formula, space group, theory, result
NbMoSeTe3, P-6m2, r²SCAN+rVV10, unit cell volume 301.6 Å³; number of atoms in the cell 12; volume per atom 25.13 Å³
In5GaP6, P3m1, PET-OMat-S (machine-learned potential), unit-cell volume 306.3 Å³; number of formula units Z 1